DFT results

According to DFT (r2SCAN), Y2NiSe (Cmcm) has a reflectance at 450 nm of 36 %, a reflectance at 550 nm of 41 %, a reflectance at 633 nm of 47 % and a reflectance at 650 nm of 49 %.

According to r2SCAN+SOC, p-type carriers in AlSnSe (R-3m) (remark: The undoped crystal's own electrons and holes change the coefficient by 10 μV/K or more up to 10²⁰ per cm³ at 300 K, up to 10²⁰ at 600 K and up to 10²¹ at 900 K, and the second set's often at heavier doping and lower temperature too. Those values, of which some even have their sign reversed, hang on the overlap, and on giving electrons and holes the same relaxation time. r2SCAN can close a real gap. HSE06 gives these bands no gap) has a thermoelectric power at 300 K and a carrier density of 1e+18 cm⁻³ of 2 μV/K.

At the DFT (r2SCAN) level, YBiO3 (C2/c) (at 600 K) shows a κL of 1.3 W/mK, an isotope-pure lattice thermal conductivity (LTC) of 1.3 W/mK, a lattice thermal conductivity at a grain size of 100 nm of 1.2 W/mK, a phononic thermal diffusivity of 0.55 mm²/s, an isochoric heat capacity Cv of 2.41 MJ/(m³ K) and a heat-capacity-weighted phonon–phonon linewidth in per cent of frequency of 5.9.

At the DFT (r2SCAN) level, YbBi2O4Cl (P4/mmm) shows a Pugh's ratio B/G of 1.85, a compressional wave velocity of 3.95 km/s, a transverse sound velocity of 2.21 km/s, an average sound speed v_avg of 2.46 km/s, a θ_Debye of 288 K and a minimum lattice thermal conductivity κ_min of 0.72 W/mK.

At the r2SCAN+U level, BaCr2O4 (Pmmn) shows a splitting between the top valence band and the next same-spin band of 0.00 eV.

According to DFT (r2SCAN), MgCo4B4 (P4_2/nmc) has a C_abs/V of a small sphere in water (400–700 nm) of 15 μm²/μm³ and a C_abs/V of a small sphere in water (700–1350 nm) of 4.2 μm²/μm³.

According to PET-OMat-S (machine-learned potential), Zr3C2As (P6_3/mmc) has a formation enthalpy of -1.0 eV/atom.

According to GW (G0W0 from r2SCAN), K4NiP2S8 (P-1) has a theoretical band gap Eg of 3.1 eV.

At the DFT (r2SCAN) level, a randomly mixed alloy of Ni0.062Zr0.938O2 (P2_1/c) shows a formation enthalpy of -3.5 eV/atom.

According to DFT (r2SCAN), Y4Si7 (C2/m) has a bulk modulus B0 of 82 GPa.

At the DFT (r2SCAN) level, Ru2CrGa (P4/mmm) shows a Ru–Cr nearest-neighbor distance of 2.57 Å and a Ru–Ga nearest-neighbor distance of 2.60 Å.

According to r2SCAN+rVV10, BaAu5 (F-43m) has a N(E) within ~0.2 eV of EF of 0.446 states/eV per atom.

According to r2SCAN+U+rVV10, PbMnIn2Br6 (P2_1/c) has a barycentre of the filled part of the In 5s band referenced to the valence band edge Ev of -2.25 eV, a n(In 5p) per atom summed over filled states of 0.9, a n(Br 4p) per atom summed over filled states of 5.4 and a barycentre of the filled part of the Br 4p band referenced to the valence band edge Ev of -2.51 eV.

According to DFT (r2SCAN), HfVMn (Imma) has a Hf spin moment magnitude (with SOC) of 0.38 μ_B, a V spin moment magnitude (with SOC) of 1.39 μ_B, a Mn spin moment magnitude (with SOC) of 2.66 μ_B and a net spin magnetisation including spin-orbit coupling of 0.29 μB per formula unit.

At the DFT (r2SCAN) level, Nb2WMo8(0 0 1) (C2/m) (13.6 Å thick) shows a theoretical band gap Eg of 0.0 eV.

At the DFT (r2SCAN) level, V5W2Mo (I4/mmm) shows a density of states at the Fermi energy of 1.06 per eV per atom.

According to r2SCAN+rVV10 with HSE06 band edges, R-3m RbSmS2(10-14) on Pnma SnSe(100) (remark: 4f levels left out) has a VBM of the film relative to the substrate of -1.33 eV and a CBM of the film relative to the substrate of 0.78 eV.

At the r2SCAN+U level, beta-VTeO4 (remark: without LO-TO splitting) shows a highest optical phonon frequency at Γ of 943 cm⁻¹.

At the Stillinger-Weber (force field) level, Cd3HgSTe3 (R3m) shows a lowest zone-centre optic mode frequency (negative when imaginary) of 33.89 cm⁻¹.

At the DFT (r2SCAN) level, CaAuGa3 (I4mm) shows an unscreened free-electron (Drude) plasma energy of 6.04 eV, a smallest principal Drude plasma energy ħω_p of 5.82 eV, a lowest-energy plasmon of 13.04 eV, a quasi-static Q_LSPR (−ε1/ε2) at 633 nm of 0.19, a solar absorptance of an opaque sample of 38 % and a visible light transmittance of a 10 nm film of 21 %.

At the r2SCAN+rVV10 level, BaSrIrSi (R3m) shows a mean Bader charge on barium atoms of 0.94 e, a mean Bader charge on strontium atoms of 0.80 e, a mean Bader charge on iridium atoms of -2.02 e and a mean Bader charge on silicon atoms of 0.28 e.

At the DFT (r2SCAN) level, SrVN2 (P2_1/c) shows a formation energy relative to the convex hull of 77 meV atom⁻¹, a crystal binding energy relative to isolated atoms of 5.29 eV/atom and a mass density of 4.63 g/cm^3.

At the DFT (r2SCAN) level, KTl(CN)4 (I4_1/a) shows a m* of holes parallel to the (001) plane of 4.4 m_e and a hole effective mass along the c axis of 25 m_e.

According to r2SCAN with the RPA's correction, a neutral N vacancy defect (Vac(N)) in Li2TiN2 (P-3m1) has a nitrogen vacancy energy E_vac with the random-phase approximation (RPA) correction of 2.98 eV.